Computed values

| formula | space group | case | theory | remark | result |
|---|---|---|---|---|---|
| LaPtSb | F-43m, no. 216 | - | PBE | - | magnetization M 0.00 μB per atom |
| Al3NAs2 | I-4m2, no. 119 | - | PET-OMAD-S (machine-learned potential) | - | atomic volume 17.7 Å³ per atom |
| CsTlHfF6 | P3m1, no. 156 | - | r²SCAN | - | theoretical density 6.30 g/cm3; E_hull (compound itself excluded from the hull) 12 meV/atom; cohesive energy 5.04 eV/atom |
| Pb4Se3S | Pm-3m, no. 221 | - | PBE | doubtful: the gap is so narrow that the bands may be crossed or inverted | theoretical energy band gap 0.13 eV |
| Hg3I2Br | I4/mmm, no. 139 | - | r²SCAN+rVV10 | - | ΔHf -0.35 eV/atom |
| zinc-blende InP | F-43m | +2% biaxial strain in the (110) plane | vdW-DF-cx | - | E(ε) − E(0) 7.692 meV/atom; average in-plane normal stress (+ tensile, − compressive) 2.410 GPa |
| Ac2PI | R-3m, no. 166 | - | PBEsol | - | electron-phonon-coupling-weighted log-average phonon energy 8.8 meV; λ × mean-squared phonon energy 39 meV² |
| LiNi3O4 | Cmmm, no. 65 | - | r²SCAN+U | - | atomic volume 8.8 Å³ per atom |
| Sr2Sb2O2S3 | C2/m, no. 12 | - | r²SCAN | - | theoretical density 4.58 g/cm3; E_hull (compound itself excluded from the hull) 14 meV/atom; cohesive energy 4.29 eV/atom |
| RhAuBi2 | P-3m1 | - | r²SCAN | - | ρ(300 K) 21.2 μΩ·cm |
| PrPd2Hg4Tl3 | Amm2, no. 38 | - | r²SCAN+rVV10 | - | ΔHf -0.27 eV/atom |
| BAlN2 | P3m1, no. 156 | - | PET-OMAD-S (machine-learned potential) | - | atomic volume 8.2 Å³ per atom |